Simulation summary

r2SCAN+U gives Co3V(PO4)4 (Pm, monoclinic) a cobalt 3d occupation number per atom of 6.9, a cobalt 3d band centre (filled states only, valence band top at zero) of -4.52 eV, a vanadium 3d occupation number per atom of 2.9, a vanadium 3d band centre (filled states only, valence band top at zero) of -3.62 eV, a phosphorus 3p occupation number per atom of 1.0 and a phosphorus 3p band centre (filled states only, valence band top at zero) of -6.13 eV. r2SCAN+U predicts that PbCoTc2O8 (C2/m, monoclinic) has a DOS at the Fermi level (SOC included) of 0.41 per eV per atom. r2SCAN gives CeIn2 (Imma, orthorhombic) an average Ce Bader charge of 1.26 e and an average In Bader charge of -0.63 e. r2SCAN+rVV10 gives Rb6I5Br (C2/m, monoclinic) a mean atomic volume of 47.2 Å^3/atom. r2SCAN+U predicts that Cs2MnF5 (P4/mmm) has a distance to the convex hull of 0.0 meV/atom and a mass per unit volume of 3.97 g/cc. r2SCAN+rVV10 predicts that Sr6AsP2N (P2_1/c, monoclinic) has an average Bader volume of Sr of 21.9 Å^3, an average Bader volume of As of 44.8 Å^3, an average Bader volume of P of 47.4 Å^3 and an average Bader volume of N of 24.0 Å^3. r2SCAN + spin-orbit coupling predicts that electrons in Tl2SnCl6 (Fm-3m) has a maximum power factor divided by relaxation time at 300 K of 2.7 ×10¹⁰ W/(m K² s), a maximum power factor divided by relaxation time at 600 K of 7.3 ×10¹⁰ W/(m K² s) and a maximum power factor divided by relaxation time at 900 K of 13 ×10¹⁰ W/(m K² s). r2SCAN+U predicts that kroehnkite Na2Cu(SO4)2·2H2O has an oxygen 2p occupation number per atom of 5.0 and an oxygen 2p band centre (filled states only, valence band top at zero) of -3.16 eV. r2SCAN+rVV10 predicts that Cs3RbTl2Br6 (C2/m) has a hole effective mass along a direction 12° from [10−1] of 2.6 m_0, a b-axis hole mass mh,b of 5.2 m_0 and a hole effective mass along a direction 12° from [101] of 8.9 m_0. r2SCAN+rVV10 shifted to the HSE06 gap predicts that Rb2TeI2Br4 (I4/m) has a calculated energy difference ΔE (absorption onset minus band gap) of 0.42 eV, an optical absorption edge at 10 μm⁻¹ (direct transitions only) of 2.70 eV, a direct optical absorption coefficient α at λ = 589 nm of 0.00 per μm and a theoretical maximum power conversion efficiency of a 0.5 μm thick solar cell from direct absorption of 8.1 %. WC gives BaCaCuAg (Amm2, orthorhombic) (on the lattice of BaCaAuAg) a N(E) within ~0.2 eV of EF of 0.648 states/eV per atom and an average Fermi velocity of 4.407 10⁵ m/s. r2SCAN predicts that Zr2Cu2As3 (P6_3/mmc, hexagonal) has a mass per unit volume of 6.95 g/cc, a decomposition energy (negative if stable) of 14 meV/atom, a cohesive energy of 4.75 eV/atom and a DOS at EF of 0.30 per eV per atom. r2SCAN+rVV10 gives C13H11CdCl2NO5 (P2_1, monoclinic) a carbon 2p occupation number per atom of 2.7, a carbon 2p band centre (filled states only, valence band top at zero) of -4.73 eV, an oxygen 2p occupation number per atom of 4.8, an oxygen 2p band centre (filled states only, valence band top at zero) of -3.24 eV, a chlorine 3p occupation number per atom of 5.7 and a chlorine 3p band centre (filled states only, valence band top at zero) of -1.25 eV. r2SCAN+rVV10 with HSE06 band edges predicts that a bromine substitutional on selenium in B1 PbSe (in the growth that favours it most) (remark: further charges may be stable) has an E_form (EF at midgap) of -0.11 eV. r2SCAN+rVV10 gives CsGaS3 (P21/c) a ΔHf of -1.01 eV/atom. r2SCAN shifted to the HSE06 gap predicts that MgAl2SnO6 (R3) has a static index of refraction (electronic only) of 1.80, an electronic contribution to the dielectric constant of 3.23, a RI at 589 nm of 1.82, a birefringence Δn at long wavelengths of 0.035, a Δn(589 nm) of 0.037 and an Abbe number Vd of 55. r2SCAN+rVV10 predicts that Cmcm BaZnOS(010) on F-43m AlP(100) has an ideal work of separation of 0.577 J/m2, a closest atomic contact across the interface of 2.43 Å and a dipole potential step across the interface of -1.21 eV. PBEsol gives CsSnI3 (Pnma, orthorhombic) (remark: it relaxed far from the starting structure) a ΔHf of -0.94 eV/atom. r2SCAN+U+rVV10 gives CoRe2O8 (P-3m1) (remark: has imaginary modes; without LO-TO splitting) an ω_max(Γ) of 1040 cm-1. r2SCAN with HSE06 band edges predicts that a rubidium-site vacancy in Rb2ThF6 (P-62m, hexagonal) (remark: further charges may be stable) has an emission linewidth at 300 K for electron capture by the 0 charge state of 1.02 eV. r2SCAN gives Zr3TaC2N2 (R-3m) (-3% biaxial strain in the (0001) plane) a minimum optical phonon frequency ω_min at the Γ point (imaginary modes negative) of 115.3 cm-1. r2SCAN gives Cu2TiSn (P4/mmm, tetragonal) an unscreened free-carrier plasma energy ħω_p of 2.86 eV, a smallest principal Drude plasma energy ħω_p of 2.79 eV, a lowest plasmon frequency of 15.25 eV, a solar absorptance αs (opaque) of 47 %, a VLT (10 nm film) of 35 % and a hyperbolic window width of 0.00 eV. r2SCAN+rVV10 predicts that Sc3HfO (P4/mmm, tetragonal) has a net spin moment of 0.00 μB/atom. HSE06 + spin-orbit coupling gives hole transport in CaTeO4 (Pbcn, orthorhombic) a maximum power factor divided by relaxation time at 300 K of 8.6 ×10¹⁰ W/(m K² s), a maximum power factor divided by relaxation time at 600 K of 13 ×10¹⁰ W/(m K² s) and a maximum power factor divided by relaxation time at 900 K of 14 ×10¹⁰ W/(m K² s). Measurements on CdS (phase not stated) find a band gap of 2.4 eV (direct, bulk). HSE06 gives NaCl-type CdS a calculated VBM–CBM gap of 1.23 eV. rVV10 predicts that CaClI (C2/m, monoclinic) (+3% uniaxial strain along [001], other dimensions held) has a calculated VBM–CBM gap of 3.89 eV. HSE06 predicts that Mg on Cu's site in stannite Cu2HgGeS4 (I-42m) (remark: further charges may be stable) has a (1+/0) charge transition level above the VBM of 1.08 eV and a (1+/0) charge transition level below the CBM of 0.00 eV. r2SCAN + spin-orbit coupling predicts that hole transport in LiHoO2 (P2_1/c, monoclinic) has a Seebeck coefficient at 900 K and a carrier concentration of 1e+18 cm⁻³ of 832 μV K⁻¹, a Seebeck coefficient at 900 K and a carrier concentration of 1e+19 cm⁻³ of 634 μV K⁻¹, a Seebeck coefficient at 900 K and a carrier concentration of 1e+20 cm⁻³ of 435 μV K⁻¹ and a Seebeck coefficient at 900 K and a carrier concentration of 1e+21 cm⁻³ of 235 μV K⁻¹. HSE06 gives a hydrogen-site vacancy in CsMgH3 (R-3m, rhombohedral) (site 18h at 0.14 0.86 0.56) (remark: further charges may be stable) a (1+/0) charge transition level above the VBM of 2.89 eV and a (1+/0) charge transition level below the CBM of 0.79 eV. r2SCAN predicts that Ti8GeSi7 (P-1) has a vibrational Helmholtz free energy at 50 K of 53 meV/atom, a vibrational Helmholtz free energy at 100 K of 52 meV/atom, a vibrational Helmholtz free energy at 200 K of 43 meV/atom, a vibrational Helmholtz free energy at 298 K of 26 meV/atom, a vibrational Helmholtz free energy at 600 K of -66 meV/atom and a vibrational Helmholtz free energy at 1000 K of -245 meV/atom. r2SCAN gives K2SnO2 (P2_12_12_1, orthorhombic) a density of states effective mass for electrons of 2.0 m_0, an effective conduction band density of states (300 K) of 7.1e+19 cm⁻³, an energy separation to the next conduction band of 0.00 eV, a hole effective mass mp* of 2.2 m_0, a hole density-of-states effective mass of 2.1 m_0 and a valence-band effective DOS at 300 K of 7.5e+19 cm⁻³. r2SCAN predicts that Ag3Zr2F14 (P-1, triclinic) has a density of states effective mass for electrons of 6.9 m_0, an effective conduction band density of states (300 K) of 4.6e+20 cm⁻³, a separation between the lowest conduction band and the next one of the same spin of 0.05 eV, a hole effective mass mp* of 3.3 m_0, a hole density-of-states effective mass of 6.1 m_0 and a valence-band effective DOS at 300 K of 3.8e+20 cm⁻³.